DFT results

Compound, Space group, Method, Unit cell volume (Z = 1) [Å³]
trigonal Ba2Zn2O2SeTe, "P3m1, #156", PET-OMat-S (machine-learned potential), 203.1